First-principles data

Crystal & Space group & Method & Remark & Result \\
\hline
rhombohedral GeBi$_{2}$Se$_{2}$Te$_{2}$ & R$\bar{3}$m & GFN1-xTB (tight binding) & doubtful: it relaxed to a cell whose proportions differ from the given one's by over 8% & volume of the unit cell (hexagonal axes) 526.5 Å³; number of formula units Z 3 \\
tetragonal Rb$_{2}$HgGeSe$_{4}$ & I$\bar{4}$2m & PET-OMat-S (machine-learned potential) & - & volume of the unit cell (16 atoms) 507.1 Å³ \\
VW2Si6 & C2/m & DFT-PBEsol & - & volume of the unit cell (Z = 2) 235.8 Å³; volume per atom 13.10 Å³ \\
cubic Sr$_{3}$AsCl$_{3}$ & Pm$\bar{3}$m & DFT (LDA) & - & volume of the unit cell (Z = 1) 208.4 Å³ \\
beta-tin germanium & - & PET-OMat-S (machine-learned potential) & - & volume of the unit cell 77.38 Å³; number of atoms in the cell 4 \\
orthorhombic Zr$_{4}$Ag$_{4}$Al$_{3}$Ga & Imm2 & DFT-PBEsol & doubtful: it relaxed to a cell whose proportions differ from the given one's by over 8% & volume of the unit cell 433.4 Å³; number of atoms in the cell 24 \\
triclinic C$_{16}$H$_{10}$O$_{10}$Zn$_{2}$ & P$\bar{1}$ & r2SCAN+rVV10 & - & volume of the unit cell 364.0 Å³; number of formula units Z 1 \\
rhombohedral Bi$_{8}$Se$_{3}$ & R$\bar{3}$m & r2SCAN+rVV10 & - & volume of the unit cell (hexagonal axes, Z = 3) 1067 Å³ \\
CsCl-type AlFe & - & PET-OMat-S (machine-learned potential) & - & volume of the unit cell 23.77 Å³; number of atoms in the cell 2 \\
tetragonal LaTiCu$_{2}$Ga & I$\bar{4}$m2 & vdW-DF-cx & - & volume of the unit cell (10 atoms) 182.0 Å³; volume per atom 18.20 Å³ \\
cubic Cr$_{2}$CoGe & F$\bar{4}$3m & DFT-r2SCAN & doubtful & volume of the unit cell (16 atoms) 201.9 Å³ \\
monoclinic GeSO & Cm & BEEF-vdW & - & volume of the unit cell (24 atoms) 409.5 Å³; volume per atom 17.06 Å³ \\